r²SCAN run on beryllium thallium aluminum selenide BeTlAlSe4 (space group I-4, No. 82) finished: min. optical phonon freq. at Γ (imag. as negative) = 64.67 cm-1
HSE run on rubidium cesium platinum fluoride RbCsPtF6 (space group P312, No. 149) finished: min. optical phonon freq. at Γ (imag. as negative) = -40.20 cm-1